PBE run on rock-salt TiN [Fm-3m] finished: unit cell volume (Z = 4) = 76.84 Å³, volume per atom = 9.604 Å³
SevenNet-l3i5 (machine-learned potential) run on rhombohedral CoCu₂Al₂ [R3m] finished: unit cell volume (hexagonal axes) = 193.1 Å³, number of formula units Z = 3, volume per atom = 12.87 Å³
r2SCAN run on tetragonal CuCd₂AlSe₄ [I4̄2m] finished: unit cell volume = 400.3 Å³, number of atoms in the cell = 16, volume per atom = 25.02 Å³
LDA run on B2 PdAl finished: unit cell volume = 27.44 Å³, number of formula units Z = 1, volume per atom = 13.72 Å³